Calculated properties

Rb3CeNp2S6 (C2/m) / r²SCAN+rVV10 / mean electron mass 0.60 electron masses
NaCl-type PaN / DFT (r2SCAN) / unscreened plasma energy of free electrons 4.61 eV / lowest plasmon 13.90 eV / plasmonic quality −ε1/ε2 at 633 nm 0.47 / sunlight absorbed by an opaque piece 48 % / daylight through a 10 nm film 44 % / mean interband ε2 from 800 to 2500 nm 16